DFT-PBEsol run on Ir2 Ni1 W3 [Amm2, orthorhombic] finished: unit-cell volume (Z = 2) = 171.5 Å³, volume per atom = 14.29 Å³
DFT (LDA) run on Al1 Ga1 Hf2 [Cmmm, orthorhombic] finished: unit-cell volume = 140.1 Å³, number of atoms in the cell = 8, volume per atom = 17.51 Å³
DFT-PBEsol run on LuIn2Ga2N5 [Immm] finished: unit-cell volume = 230.0 Å³, number of formula units Z = 2, volume per atom = 11.50 Å³
DFT-PBE run on Ruddlesden–Popper Ba₃Zr₂O₇ finished: unit-cell volume (Z = 2) = 392.2 Å³, volume per atom = 16.34 Å³
HSE06+D3(BJ) run on C₄H₁₂AgN₂O₆ [C2/c, monoclinic] finished: unit-cell volume (Z = 4) = 854.4 Å³
DFT (r2SCAN) run on RbHS [Pnma] finished: unit-cell volume = 318.5 Å³, number of atoms in the cell = 12
MACE-MPA-0 (machine-learned potential) run on Ba2SrMgSe4 [P2/m] finished: unit-cell volume (8 atoms) = 251.3 Å³
DFT-PBE run on δ′-NbN finished: unit-cell volume (4 atoms) = 43.39 Å³